1. CsUV₃O₁₁ (space group P2₁/c): r²SCAN+rVV10 volume of the unit cell (Z = 4) 922.2 Å³